Calculated properties

## amorphous 39.4Ga2O3-42.5ZnO-18.1In2O3 (mol%)
r2SCAN+rVV10 results
remark: a learned potential made the glass
density: 5.77 g/cm³

## Hf2 N3 Ti1 in P-3m1
r2SCAN meta-GGA results
density: 11.30 g/cm³
energy above competing phases: 43 meV/atom
cohesive energy: 7.18 eV/atom
states at Fermi level: 0.34 per eV per atom

## a-As31Ge9Te60
r2SCAN+rVV10 results
remark: a learned potential made the glass
density: 5.394 g/cm³
Young's modulus: 21.012 GPa
mean coordination: 2.543
mean bond length: 2.650 Å
formation energy: 0.099 eV/atom

## TmZrNi8As4 in Cmmm
r2SCAN meta-GGA results
density: 9.13 g/cm³
states at Fermi level: 0.74 per eV per atom